Computed values

At the r²SCAN level, tetragonal Ca3ZrZn4 (P4/mmm, tetragonal) shows a CIE L* of 75, a CIE a* of 4, a color parameter b* of 0.00 and a metric chroma C*_ab of 4.
According to r²SCAN, tetragonal MnFeGa (I4mm, tetragonal) has a CIE L* of 75, a CIE a* of -2, a color parameter b* of 2 and a metric chroma C*_ab of 3.
At the r²SCAN level, CoRhIr (P3m1) shows a CIE L* of 89, a CIE a* of 1, a color parameter b* of 3 and a metric chroma C*_ab of 3.
At the r²SCAN level, tetragonal Ba2AgO2Cl2 (I4/mmm, tetragonal) shows a CIE L* of 43, a CIE a* of -9, a color parameter b* of 19 and a metric chroma C*_ab of 21.
According to r²SCAN, trigonal Mo3ReBe8 (P3m1, trigonal) has a CIE L* of 81, a CIE a* of 1, a color parameter b* of 1 and a metric chroma C*_ab of 1.
According to r²SCAN, orthorhombic La3Zn2In3 (Cmcm, orthorhombic) has a CIE L* of 79, a CIE a* of -1, a color parameter b* of 2 and a metric chroma C*_ab of 2.
At the r²SCAN level, monoclinic Sr3Ga2 (C2/c, monoclinic) shows a CIE L* of 77, a CIE a* of 1, a color parameter b* of 8 and a metric chroma C*_ab of 8.
According to r²SCAN, orthorhombic BaCuMg2S4 (Cmcm, orthorhombic) has a CIE L* of 39, a CIE a* of 7, a color parameter b* of -9 and a metric chroma C*_ab of 11.
At the r²SCAN level, tetragonal SrRuIrSn2 (P4/nmm, tetragonal) shows a CIE L* of 81, a CIE a* of 0.00, a color parameter b* of 8 and a metric chroma C*_ab of 8.
According to r²SCAN, rhombohedral BiTiS2 (R-3m, rhombohedral) has a CIE L* of 72, a CIE a* of -1, a color parameter b* of 0.00 and a metric chroma C*_ab of 1.
According to r²SCAN, NiCu (R-3m) has a CIE L* of 85, a CIE a* of 2, a color parameter b* of 3 and a metric chroma C*_ab of 4.
At the r²SCAN level, orthorhombic Ti4C2As (Cmcm, orthorhombic) shows a CIE L* of 73, a CIE a* of 0.00, a color parameter b* of -1 and a metric chroma C*_ab of 1.
According to r²SCAN, SrMg2In9 (P4/mmm) has a CIE L* of 94, a CIE a* of 0.00, a color parameter b* of 2 and a metric chroma C*_ab of 2.
According to r²SCAN, orthorhombic LuPdGa2 (Cmcm, orthorhombic) has a CIE L* of 79, a CIE a* of -2, a color parameter b* of 5 and a metric chroma C*_ab of 5.
According to r²SCAN, orthorhombic Ta3Mo5 (Immm, orthorhombic) has a CIE L* of 80, a CIE a* of 1, a color parameter b* of 1 and a metric chroma C*_ab of 2.
At the r²SCAN level, monoclinic CaMg9Zn3 (C2/m, monoclinic) shows a CIE L* of 92, a CIE a* of 0.00, a color parameter b* of 0.00 and a metric chroma C*_ab of 0.00.
According to r²SCAN, tetragonal NpOS (P4/nmm, tetragonal) has a CIE L* of 61, a CIE a* of -1, a color parameter b* of 0.00 and a metric chroma C*_ab of 1.
According to r²SCAN, hexagonal Mg4Pt2GaAl (P-6m2, hexagonal) has a CIE L* of 79, a CIE a* of -4, a color parameter b* of 2 and a metric chroma C*_ab of 5.
At the r²SCAN level, InTa2S4 (Imm2) shows a CIE L* of 62, a CIE a* of 1, a color parameter b* of -3 and a metric chroma C*_ab of 3.
At the r²SCAN level, hexagonal SrPd4In6 (P-6m2, hexagonal) shows a CIE L* of 86, a CIE a* of -1, a color parameter b* of 11 and a metric chroma C*_ab of 11.
According to r²SCAN, orthorhombic Ni6InSb (Pmm2, orthorhombic) has a CIE L* of 79, a CIE a* of 0.00, a color parameter b* of 11 and a metric chroma C*_ab of 11.
According to r²SCAN, hexagonal Sc3Pd5Zn (P63/mcm, hexagonal) has a CIE L* of 71, a CIE a* of 2, a color parameter b* of 1 and a metric chroma C*_ab of 2.
At the r²SCAN level, orthorhombic FeNi4 (Immm, orthorhombic) shows a CIE L* of 85, a CIE a* of 0.00, a color parameter b* of -1 and a metric chroma C*_ab of 1.
At the r²SCAN level, tetragonal Sc3TiPt4 (I4/mmm, tetragonal) shows a CIE L* of 78, a CIE a* of 6, a color parameter b* of 42 and a metric chroma C*_ab of 42.
According to r²SCAN, tetragonal Sr2Ir3AgGa4 (P-4m2, tetragonal) has a CIE L* of 80, a CIE a* of 2, a color parameter b* of 1 and a metric chroma C*_ab of 2.
According to r²SCAN, tetragonal ScHfCu4 (P4/mmm, tetragonal) has a CIE L* of 76, a CIE a* of 0.00, a color parameter b* of 0.00 and a metric chroma C*_ab of 0.00.
According to r²SCAN, orthorhombic Sc6RuCu5 (Cmmm, orthorhombic) has a CIE L* of 71, a CIE a* of 0.00, a color parameter b* of 3 and a metric chroma C*_ab of 3.
According to r2SCAN+rVV10, orthorhombic BaAuSn2As (Cmcm, orthorhombic) has a CIE L* of 77, a CIE a* of 2, a color parameter b* of -1 and a metric chroma C*_ab of 2.
At the r²SCAN level, NbMoS3 (P21/m) shows a CIE L* of 67, a CIE a* of 2, a color parameter b* of -2 and a metric chroma C*_ab of 3.
At the r²SCAN level, tetragonal Zr2Pt2Bi (P4/mbm, tetragonal) shows a CIE L* of 81, a CIE a* of -1, a color parameter b* of 4 and a metric chroma C*_ab of 4.
According to r²SCAN, tetragonal TiVAu (P4/nmm, tetragonal) has a CIE L* of 78, a CIE a* of 0.00, a color parameter b* of -3 and a metric chroma C*_ab of 3.
At the r²SCAN level, orthorhombic PdCu5Zn2 (Pbam, orthorhombic) shows a CIE L* of 87, a CIE a* of 1, a color parameter b* of 10 and a metric chroma C*_ab of 11.